With HSE06, we obtain for V6AlGe (vanadium aluminum germanide) [Pm-3] (remark: doubtful) a magnetic moment of 2.62 μB per formula unit.

With vdW-DF-cx+SOC, we obtain for CsCeS2 (cesium cerium sulfide) [R-3m] a magnetic moment of 0.95 μB per formula unit.

With r2SCAN, we obtain for U2Ni3PtSi4 (uranium nickel platinum silicide) [P-4m2] a magnetic moment of 0.00 μB per formula unit.

With HSE06, we obtain for intermetallic MoAu6Al [P4/mmm] (remark: not the ground state) a magnetic moment of 3.62 μB per formula unit.

Calculations on ZnGeS2 [Pnma] with r2SCAN yield a magnetic moment of 0.00 μB per formula unit.

Calculations on intermetallic Mn2Fe3Ni5 [P4/mmm] with r2SCAN (remark: doubtful: it relaxed to a cell whose proportions differ from the given one's by over 8%; another spin order may be lower) yield a magnetic moment of 19.87 μB per formula unit.

With r2SCAN, we obtain for BeSiF6 [R-3] a magnetic moment of 0.00 μB per formula unit.

With r2SCAN, we obtain for CaEu2Cl2F4 [I4/mmm] a magnetic moment of 14.00 μB per formula unit.

Calculations on La4PdNiO8 (lanthanum palladium nickel oxide) [C2/m] with PBE (remark: not the ground state) yield a magnetic moment of 1.21 μB per formula unit.

With r2SCAN, we obtain for intermetallic BaCuBi [P6_3/mmc] a magnetic moment of 0.00 μB per formula unit.

With r2SCAN, we obtain for intermetallic LiTaNb2 [Cmme] a magnetic moment of 0.00 μB per formula unit.

With r2SCANh, we obtain for NbSb31O48 [P1] a magnetic moment of 0.00 μB per formula unit.

Calculations on Cs2Pb5B4Se12 [P1] with r2SCAN+rVV10 yield a magnetic moment of 0.00 μB per formula unit.

With MS2, we obtain for ThCr2Si2-type BaCo2As2 [I4/mmm] (remark: other calculations of this phase find no net moment) a magnetic moment of 0.94 μB per formula unit.

Calculations on antiperovskite Cr3PtN with rSCAN yield a magnetic moment of 7.38 μB per formula unit.

Calculations on Cu17S8 (copper sulfide) [P2] with r2SCAN yield a magnetic moment of 0.00 μB per formula unit.

Calculations on Cr2SeTe [P3m1] with PBE (remark: not the ground state) yield a magnetic moment of 0.03 μB per formula unit.

Calculations on FeCr2SnO6 (iron chromium tin oxide) [R3] with HSE06 (remark: another spin order may be lower) yield a magnetic moment of 2.0 μB per formula unit.

Calculations on CaLaO2(O2) [Cm] with r2SCAN yield a magnetic moment of 1.00 μB per formula unit.

With r2SCAN, we obtain for LaInGa2O6 [P212121] a magnetic moment of 0.00 μB per formula unit.

Calculations on intermetallic YZr2Ga [Cmcm] with r2SCAN+rVV10 yield a magnetic moment of 0.00 μB per formula unit.

Calculations on LiCrGe2O6 [Cm] with r2SCAN+U yield a magnetic moment of 0.00 μB per formula unit.

With r2SCAN, we obtain for Ir3PdP [P4/nmm] a magnetic moment of 0.00 μB per formula unit.

With PBEsol, we obtain for Ca2Fe3CoSi4 [C222] (remark: another spin order may be lower) a magnetic moment of 0.95 μB per formula unit.

With r2SCAN, we obtain for Hf3Ni2Ru2Si4 (hafnium nickel ruthenium silicide) [Imm2] a magnetic moment of 0.00 μB per formula unit.

With r2SCANh, we obtain for sphalerite (ZnS) a magnetic moment of 0.00 μB per formula unit.

Calculations on Fe2Sc2Te5 [Cmc21] with r2SCAN yield a magnetic moment of 0.00 μB per formula unit.

Calculations on Ti3Rh9Pt6H2 (titanium rhodium platinum hydride) [C2] with r2SCAN yield a magnetic moment of 0.00 μB per formula unit.

Calculations on TiOF2 [Amm2] with r2SCAN+U yield a magnetic moment of 0.00 μB per formula unit.

Calculations on AsP [C2/m] with r2SCAN+rVV10 yield a magnetic moment of 0.00 μB per formula unit.

With r2SCAN+D4, we obtain for bct-BN a magnetic moment of 0.00 μB per formula unit.

Calculations on MnAgGa [P63/mmc] with PBEsol (remark: another spin order may be lower) yield a magnetic moment of 3.39 μB per formula unit.